DFT results

crystal, symmetry, case, theory, calculated lowest direct bandgap [eV]
sulphur dioxide (SO2), Aea2, +1% uniaxial strain along [010], B1WC, 4.995
Pb5SSeTe3, R3m, -, SCAN+rVV10, 1.123